DFT results

Cu2MgTiS4 [I-42m], Zn on Cu's site, in the growth that favours it most
functional: r2SCAN with HSE06 band edges
remark: further charges may be stable
defect formation energy at mid-gap: 0.62 eV

Ba4TiSb4 [P42/nmc], Ba vacancy, in the growth that favours it most
functional: r2SCAN+rVV10 with HSE06 band edges
defect formation energy at mid-gap: 2.11 eV

ZnO [P63mc], Pm on Zn's site, site 2b at 1/3 2/3 0.17, in the growth that favours it most
functional: r2SCAN with HSE06 band edges
defect formation energy at mid-gap: -0.02 eV

Ba3Al3As5 [R-3c], K on Ba's site, site 12c at 0 0 0.1, in the growth that favours it most
functional: r2SCAN+rVV10 with HSE06 band edges
defect formation energy at mid-gap: -0.50 eV

RhPSe [P213], Rh vacancy, in the growth that favours it most
functional: r2SCAN with HSE06 band edges
remark: further charges may be stable
defect formation energy at mid-gap: 2.87 eV

AgCd2GaS4 [Pmn21], S vacancy, site 4b at 0.23 0.67 0.61, in the growth that favours it most
functional: r2SCAN with HSE06 band edges
remark: further charges may be stable
defect formation energy at mid-gap: 2.03 eV

ZrGeTe4 [Cmc21], I-for-Te substitution, site 4a at 0 0.22 0.42, in the growth that favours it most
functional: r2SCAN+rVV10 with HSE06 band edges
defect formation energy at mid-gap: 1.02 eV

zinc beryllium oxide (Zn2BeO3) [Imm2], Zn vacancy, in the growth that favours it most
functional: r2SCAN with HSE06 band edges
defect formation energy at mid-gap: 2.99 eV

Ca3ZrSi2O9 [P21/c], P-for-Si substitution, site 4e at 0.4 0.14 0.81, in the growth that favours it most
functional: r2SCAN with HSE06 band edges
remark: further charges may be stable
defect formation energy at mid-gap: -0.16 eV

HgZnS2 [Pmn21], La on Hg's site, in the growth that favours it most
functional: r2SCAN with HSE06 band edges
defect formation energy at mid-gap: 0.90 eV

α-MoO3 [Pnma], Cl on O's site, site 4c at 0.23 0.25 0.03, in equilibrium with the phases into which the crystal would decompose
functional: r2SCAN+rVV10 with HSE06 band edges
remark: further charges may be stable
defect formation energy at mid-gap: 1.34 eV

alpha-AgSbS2 [C2/c], Sb on Ag's site, site 4e at 0 0.49 0.25, in the growth that favours it most
functional: r2SCAN with HSE06 band edges
defect formation energy at mid-gap: 1.28 eV

CuHgSeBr [Pmma], Cu vacancy, in equilibrium with the phases into which the crystal would decompose
functional: r2SCAN+rVV10 with HSE06 band edges
remark: further charges may be stable
defect formation energy at mid-gap: 0.02 eV

zinc tantalum nitride (Zn2TaN3) [Cmc21], C-for-N substitution, site 4a at 0 0.35 0.86, in equilibrium with the phases into which the crystal would decompose
functional: r2SCAN with HSE06 band edges
defect formation energy at mid-gap: 2.43 eV

strontium yttrium gallium oxide (Sr6Y2Ga4O15) [C2], Ga-on-Y antisite defect, in the growth that favours it most
functional: r2SCAN with HSE06 band edges
remark: further charges may be stable
defect formation energy at mid-gap: 1.06 eV

K2Te3 (dipotassium tritelluride) [Pnma], N-for-Te substitution, site 4c at 0.02 0.25 0.7, in the growth that favours it most
functional: r2SCAN+rVV10 with HSE06 band edges
defect formation energy at mid-gap: 4.08 eV